First-principles data

InGaS2 (P-6m2) | LDA | unit cell volume 182.7 Å³ | number of formula units Z 2 | volume per atom 22.84 Å³
InBi (P4/nmm) | PBE | unit cell volume (Z = 2) 126.0 Å³
ordered Sr0.5Ca0.5Sn2Se3 (C2/m) | PBEsol | unit cell volume (24 atoms) 648.6 Å³
AgInSnTe4 (I-4) | r2SCAN | unit cell volume (Z = 2) 492.3 Å³
Mg2InSbO6 (R3) | r2SCAN | unit cell volume (hexagonal axes, Z = 3) 336.3 Å³
Y2Ni4AlSi3 (P-4m2) | r2SCAN | unit cell volume 149.7 Å³ | number of formula units Z 1
ZrSiC2 (R3m) | r2SCAN | unit cell volume (hexagonal axes, 12 atoms) 160.2 Å³ | volume per atom 13.35 Å³
BaCaZr2O6 (R3) | r2SCAN | unit cell volume (hexagonal axes) 423.6 Å³ | number of formula units Z 3 | volume per atom 14.12 Å³
Sn5SiN8 (R-3m) | PET-OMat-S (machine-learned potential) | unit cell volume (hexagonal axes) 534.0 Å³ | number of formula units Z 3
Y2Pd5Zn5 (Pmmm) | r2SCAN | unit cell volume 204.4 Å³ | number of atoms in the cell 12
Nb2CrMn3Co6 (C2/m) | PET-OMat-S (machine-learned potential) | unit cell volume (Z = 2) 305.4 Å³
KNaZrCl6 (I-4) | MS-PBEl (remark: doubtful: it relaxed to a cell whose proportions differ from the given one's by over 8%) | unit cell volume (Z = 2) 575.3 Å³ | volume per atom 31.96 Å³